With PET-MAD-S 1.6 (machine-learned potential), we obtain for Ag2BeGeS4 (I-42m) a C44 of 29.81 GPa, a Poisson's ratio ν<sub>H</sub> in the Hill approximation of 0.322, a polycrystalline longitudinal sound velocity of 4.757 km s⁻¹, a transverse acoustic velocity v<sub>T</sub> in polycrystalline form of 2.437 km s⁻¹ and an elastic Debye temperature θ<sub>D</sub> of 300.6 K.
Calculations on cubic SrZrO<sub>3</sub>(110) covered by CuAl(001) with r2SCAN+rVV10 (remark: this method failed a lab check: work of separation) yield a work of separation W<sub>sep</sub> of 1.46 J m⁻².
With r²SCAN, we obtain for NbO<sub>2</sub> (P-1) a calculated bandgap of 0.0 eV. In experiments on NbO2 (I41/a), the band gap is 0.88 eV.
With r2SCAN+rVV10, we obtain for Fm-3m Al(111) on Fd-3m Ca2Nb2O7(110) (remark: this method failed a lab check: work of separation) a work of separation W<sub>sep</sub> of 0.625 J m⁻².
With r2SCAN+rVV10, we obtain for SrHI (P4/nmm) (at a temperature of 300 K) a κ<sub>lat</sub> (a axis) of 3.1 W/(m K), a phonon thermal conductivity along b of 3.1 W/(m K) and a κ<sub>L</sub> along c of 1.6 W/(m K).
With PBEsol, we obtain for a neutral Te vacancy in La6Bi3SbTe2 (C2/m) (36-atom cell, from the pure elements) (remark: doubtful: it relaxed to a cell whose proportions differ from the given one's by over 8%) a ΔE<sub>f</sub> of 4.2 eV.
Calculations on Rb<sub>3</sub>TeF (Pm-3m) ((001) plane strained biaxially by +2%) with DD-r2SCANH+SOC yield a calculated minimum vertical band gap of 3.786 eV.
With HSE06, we obtain for Al(001)/Si(001) contact with an interfacial H interstitial (1.69 x 10^14 cm^-2) (remark: the contact is strongly strained; an idealized interface; the same calculation in r2SCAN failed its lab check) a relative energy of an interstitial in bulk silicon (main interface site as zero) of 1.40 eV, an energy of an interstitial at the interface relative to the main interface site of 0.00 eV and a relative energy of an interstitial in bulk aluminum (main interface site as zero) of 0.53 eV.
With PBEsol, we obtain for VWMo<sub>2</sub>Si<sub>8</sub> (Pmmm) an E<sub>f</sub> of -0.5 eV atom⁻¹.
Calculations on PdInSn<sub>2</sub> (Cmce) with r2SCAN+rVV10 yield an E<sub>f</sub> of -0.3 eV atom⁻¹.
Calculations on C<sub>10</sub>H<sub>12</sub>O<sub>8</sub> (P-1) (at 1 GPa) with HSE06+BSE yield an electron–hole binding energy of the lowest direct excitonic state of 2.478 eV and a first bright exciton energy E<sub>X</sub> of 3.009 eV.
Calculations on GaZr7Mo8O32 (C2) with HSE06 yield a ρ<sub>calc</sub> of 6.65 g/cc.
Calculations on K<sub>2</sub>PbUCl<sub>8</sub> (P2/m) with r2SCAN+U yield a calculated bandgap of 1.5 eV.
Calculations on W<sub>2</sub>Ti<sub>3</sub>Hf<sub>2</sub>N<sub>7</sub> (R3m) with LDA (remark: doubtful: it includes the strain energy of another functional's geometry) yield an E<sub>f</sub> of -1.6 eV atom⁻¹.
Calculations on HgZn(AsO4)(OH) (Pnma) with r²SCAN yield an electron mass parallel to the c-axis of 0.30 m0, an electron mass parallel to the a-axis of 0.45 m0 and a m<sub>e</sub>*[010] of 0.48 m0.
Calculations on AgInGa11 (C2/m) with r²SCAN yield a volume of 19 A^3/atom.
Calculations on SrPd4Ag (F-43m) with WC (remark: doubtful: it includes the strain energy of another functional's geometry) yield an E<sub>f</sub> of -0.3 eV atom⁻¹.
With r2SCAN+rVV10 with HSE06 band edges, we obtain for a tellurium-on-cadmium antisite in Mg<sub>3</sub>CdTe<sub>4</sub> (P-43m) an E(2+/+) - E<sub>VBM</sub> of 0.39 eV, an E<sub>CBM</sub> - E(2+/+) of 2.36 eV, an E(+/0) - E<sub>VBM</sub> of 0.82 eV, an E<sub>CBM</sub> - E(+/0) of 1.94 eV, an E(0/-) - E<sub>VBM</sub> of 1.94 eV and an E<sub>CBM</sub> - E(0/-) of 0.81 eV.
With r²SCAN, we obtain for LaYFe2Si2 (P4mm) a rigidity modulus of 38.4 GPa, a modulus of elasticity in tension of 98.0 GPa, a Poisson ratio (ν) of 0.28, a ρ<sub>calc</sub> of 5.60 g/cc, an inverse volume compressibility of 72.2 GPa and an A<sub>U</sub> of 1.2.
Calculations on the 121Sb Mössbauer parameters of Y<sub>5</sub>PtSb<sub>2</sub> (Pnma) with r2SCAN+rVV10 yield an antimony isomer shift referenced to InSb of 1.77 mm/s, a Sb Mössbauer quadrupole coupling constant e²qQ of 2.27 mm/s, a zz component of the Sb electric-field-gradient tensor in its principal axis system of -5.17 ×10²¹ V/m² and a Sb-site field-gradient asymmetry parameter of 0.85.
With r²SCAN, we obtain for Li<sub>2</sub>CuAs (P6<sub>3</sub>/mmc) a magnetization M of 0.0 μB/atom.
Calculations on CdHgZn<sub>2</sub>S<sub>4</sub> (I-42m) with r2SCAN+D3(BJ) yield a lowest optical phonon frequency at Γ (imaginary shown as negative) of 47.89 cm-1, a mean high-frequency relative permittivity of 6.160 and a n<sub>∞</sub> (orientational average) of 2.482.
Calculations on an aluminum-for-tellurium substitution in Te<sub>2</sub>SeO<sub>7</sub> (Pmn2<sub>1</sub>) with r2SCAN+rVV10 with HSE06 band edges (remark: further charges may be stable) yield an E(-/3-) - E<sub>VBM</sub> of 2.10 eV and an E<sub>CBM</sub> - E(-/3-) of 2.45 eV.
With r2SCAN+U shifted to the HSE06 gap, we obtain for V<sub>2</sub>P<sub>2</sub>O<sub>7</sub> (C2/m) a lowest photon energy with direct absorption coefficient α<sub>dir</sub> ≥ 1 μm⁻¹ of 4.60 eV, a calculated absorption edge offset above E<sub>g</sub> of 0.32 eV, a lowest photon energy with direct absorption coefficient α<sub>dir</sub> ≥ 10 μm⁻¹ of 5.79 eV, a linear absorption coefficient (direct transitions, 589 nm) of 0.00 per μm and an ideal solar cell efficiency for a 0.5 μm thick absorber with direct absorption only of 0.0 %.